Calculated properties

Formula & Symmetry & Theory & Unit-cell volume [Å³] & Number of formula units Z \\
\hline
ZrCu2Hg & Fm-3m & r²SCAN+rVV10 & 252.2 & 4 \\